Calculated properties

Ir8Rh2Co in C2/m, (100) surface, 13.2 Å film | PBEsol+DMFT | linear specific heat coefficient γ 42.13 mJ/(mol K²)
Co2Ir3Al4 in Pmmm | PBEsol+DMFT | linear specific heat coefficient γ 128.07 mJ/(mol K²)
BaLaTi2O6 in P4/mmm | PBEsol+DMFT | linear specific heat coefficient γ 11.17 mJ/(mol K²)
HfTi2B4 in Immm | PBEsol+DMFT | linear specific heat coefficient γ 5.313 mJ/(mol K²)
Ta5Ni in P4/mmm | PBEsol+DMFT | linear specific heat coefficient γ 19.086 mJ/(mol K²)
Ni3GeSe4 in I-42m, (100) facet, 8.1 Å thick film | PBEsol+DMFT | linear specific heat coefficient γ 19.480 mJ/(mol K²)
ZrRu4Si3 in P4/mmm | PBEsol+DMFT | linear specific heat coefficient γ 4.056 mJ/(mol K²)
VP in I41md, on the lattice of WP | PBEsol+DMFT | linear specific heat coefficient γ 0.958 mJ/(mol K²)
Mg5TiAl2 in C222 | PBEsol+DMFT | linear specific heat coefficient γ 20.624 mJ/(mol K²)
Mo2IrSi3 in P4/mmm | PBEsol+DMFT | linear specific heat coefficient γ 10.092 mJ/(mol K²)
CoAu3In2 in Cm | PBEsol+DMFT | linear specific heat coefficient γ 21.360 mJ/(mol K²)
VTiCN in R-3m | PBEsol+DMFT | linear specific heat coefficient γ 5.972 mJ/(mol K²)